Simulation summary

Task: estimate the r²SCAN result for ErTiSi (space group P4/nmm).
Answer: stiffness matrix element C11 152 GPa, stiffness matrix element C12 90.2 GPa, stiffness matrix element C13 52.0 GPa, stiffness matrix element C33 194 GPa, stiffness matrix element C44 65.0 GPa and stiffness matrix element C66 101 GPa

Task: estimate the r²SCAN result for AlLuO3 (space group #167).
Answer: pressure derivative of the band gap 36.4 meV/GPa, calculated volumetric deformation potential of the energy gap -7.84 eV, calculated dE_g^dir/d ln V -7.84 eV and incompressibility K 215 GPa

Task: estimate the HSE06 + SOC result for free carriers (electrons) in GaCdSbSe (space group #160).
Answer: maximum power factor per unit relaxation time (PF/τ) for Seebeck magnitudes ≥ 100 μV/K at 600 K 2.8 ×10¹⁰ W/(m K² s)

Q: What does r²SCAN+U give for MnSb2O6 (space group #150)?
A: The mean net atomic charge of Mn from Bader analysis is 1.61 e, the mean net atomic charge of Sb from Bader analysis is 3.07 e and the mean net atomic charge of O from Bader analysis is -1.29 e.

Task: estimate the r²SCAN result for Ga5Ni2Sr (space group #71).
Answer: bandwidth of hyperbolic dispersion 0.00 eV and interband ε2 averaged over 800–2500 nm 40

Task: estimate the r²SCAN+rVV10 result for SnZrBi2S6 (space group #11).
Answer: crystal density 5.77 g/cm^3, energy relative to the most stable decomposition products 9 meV atom⁻¹ and crystal binding energy relative to isolated atoms 4.17 eV per atom

Task: estimate the r²SCAN result for In4Cu9 (space group #215) (remark: metallic, and in good metals electrons carry most of the heat).
Answer: Pugh's ductility index (B/G) 2.22, longitudinal speed of sound 4.61 km/s, shear wave velocity 2.45 km/s, mean acoustic wave velocity 2.73 km/s, θD 334 K and lower limit of lattice thermal conductivity 0.89 W m-1 K-1

Task: estimate the r²SCAN+rVV10 result for I4/mmm MoSi2(101) on R-3m Ge4As2Te7(0001) (remark: this method failed a lab check: work of separation).
Answer: work of separation W_sep 0.795 J/m^2

Task: estimate the GGA-PBEsol result for SrBa2P2O8 (space group #166).
Answer: hole effective mass mh* harmonically averaged over directions 2.119 mₑ

Task: estimate the r²SCAN result for Nd5LiS8 (space group #82).
Answer: closest Li–S contact distance 2.82 Å and closest Nd–S contact distance 2.84 Å

Q: What does HSE06 give for TaAgGa2 (space group P4/mmm)?
A: The formation energy is -0.07 eV per atom.

Task: estimate the HSE06 result for Pb2NiBa (space group #63) (+0.5% [100] uniaxial strain).
Answer: calculated E_gap 0.00 eV